* Ni1 Rh4 Zn1 in C2/m, no. 12: vdW-DF3-opt2 conventional cell volume (Z = 2) 158.9 Å³
* O3 Ti1 V1 in R3c, no. 161: GGA-PBEsol (remark: not the ground state; doubtful) conventional cell volume (hexagonal axes, Z = 6) 294.9 Å³
* In1 La2 in I4/mmm, no. 139: r²SCAN conventional cell volume 187.4 Å³, number of formula units Z 2
* Ba2Cu3Ge5 in Ibam: r²SCAN conventional cell volume 817.2 Å³, number of atoms in the cell 40
* Ti2N2O in P-3m1: HSE conventional cell volume 49.01 Å³, number of atoms in the cell 5
* Ag2 Au1 In6 in I4/mmm, no. 139: r²SCAN conventional cell volume 431.1 Å³, number of atoms in the cell 18
* Au3 Rb2 in Immm, no. 71: r²SCAN conventional cell volume 291.6 Å³, number of formula units Z 2
* Bi2 Mg2 Sr1 in P-3m1, no. 164: DFT-LDA conventional cell volume 152.8 Å³, number of atoms in the cell 5
* Mn1 Pt1 Zn1 in P63/mmc, no. 194: r²SCAN conventional cell volume (Z = 2) 88.50 Å³, volume per atom 14.75 Å³
* Fe1 Ga1 Mn1 W1 in P-43m, no. 215: N12 conventional cell volume (16 atoms) 198.6 Å³, volume per atom 12.41 Å³
* Ta7Nb12N20 in R-3m: r²SCAN conventional cell volume (hexagonal axes, 117 atoms) 1269 Å³
* lead(II) oxide (PbO) in P63mc, no. 186: rev-vdW-DF2 conventional cell volume (8 atoms) 172.4 Å³